At the DFT-r2SCAN level, Mo3SnN (space group Pm-3m) shows a reflectance (450 nm) of 62 %, a reflectance (550 nm) of 62 %, a reflectance (633 nm) of 67 % and a reflectance (650 nm) of 67 %.

At the DFT-r2SCAN level, orthorhombic Zn6Pt5 (space group No. 71) shows a reflectance (450 nm) of 53 %, a reflectance (550 nm) of 59 %, a reflectance (633 nm) of 65 % and a reflectance (650 nm) of 66 %.

At the DFT-r2SCAN level, La4PdN (space group C2/c) shows a reflectance (450 nm) of 42 %, a reflectance (550 nm) of 54 %, a reflectance (633 nm) of 57 % and a reflectance (650 nm) of 57 %.

At the DFT-r2SCAN level, orthorhombic Ga3MgSr2 (space group No. 69) shows a reflectance (450 nm) of 46 %, a reflectance (550 nm) of 53 %, a reflectance (633 nm) of 62 % and a reflectance (650 nm) of 63 %.

At the DFT-r2SCAN level, Ca3Au3Ga8 (space group C2/m) shows a reflectance (450 nm) of 60 %, a reflectance (550 nm) of 62 %, a reflectance (633 nm) of 66 % and a reflectance (650 nm) of 66 %.

According to DFT-r2SCAN, ScFe3Ge2 (space group P63/mmc) has a reflectance (450 nm) of 45 %, a reflectance (550 nm) of 56 %, a reflectance (633 nm) of 58 % and a reflectance (650 nm) of 59 %.

According to DFT-r2SCAN, A-site-ordered perovskite Ru4Cu3SrO12 has a reflectance (450 nm) of 24 %, a reflectance (550 nm) of 26 %, a reflectance (633 nm) of 27 % and a reflectance (650 nm) of 26 %.

At the DFT-r2SCAN level, trigonal Hf3CP2 (space group No. 164) shows a reflectance (450 nm) of 37 %, a reflectance (550 nm) of 34 %, a reflectance (633 nm) of 36 % and a reflectance (650 nm) of 37 %.

According to DFT-r2SCAN, hexagonal CuBaP (space group No. 194) has a reflectance (450 nm) of 36 %, a reflectance (550 nm) of 41 %, a reflectance (633 nm) of 44 % and a reflectance (650 nm) of 44 %.

At the DFT-r2SCAN level, tetragonal Ga2MgGe (space group No. 123) shows a reflectance (450 nm) of 79 %, a reflectance (550 nm) of 84 %, a reflectance (633 nm) of 85 % and a reflectance (650 nm) of 86 %.

At the DFT-r2SCAN level, tetragonal Au2Pd8As (space group No. 123) shows a reflectance (450 nm) of 56 %, a reflectance (550 nm) of 61 %, a reflectance (633 nm) of 60 % and a reflectance (650 nm) of 60 %.

According to DFT-r2SCAN, tetragonal Mn3Nb5 (space group No. 123) has a reflectance (450 nm) of 64 %, a reflectance (550 nm) of 64 %, a reflectance (633 nm) of 64 % and a reflectance (650 nm) of 64 %.

At the DFT-r2SCAN level, tetragonal Bi2Ba2KO7 (space group No. 107) shows a reflectance (450 nm) of 13 %, a reflectance (550 nm) of 8 %, a reflectance (633 nm) of 29 % and a reflectance (650 nm) of 27 %.

At the DFT-r2SCAN level, monoclinic Al2Au2Cu5 (space group No. 12) shows a reflectance (450 nm) of 52 %, a reflectance (550 nm) of 71 %, a reflectance (633 nm) of 72 % and a reflectance (650 nm) of 72 %.

According to DFT-r2SCAN, tetragonal AlInAu2Sr (space group No. 119) has a reflectance (450 nm) of 55 %, a reflectance (550 nm) of 69 %, a reflectance (633 nm) of 65 % and a reflectance (650 nm) of 65 %.

According to DFT-r2SCAN, hexagonal Pd6LaCa (space group No. 187) has a reflectance (450 nm) of 44 %, a reflectance (550 nm) of 47 %, a reflectance (633 nm) of 46 % and a reflectance (650 nm) of 46 %.